First-principles data

* AgAuZn2 in Cm: DFT-r2SCAN Re(ε) at 633 nm -16, imaginary part of the relative permittivity at 633 nm 14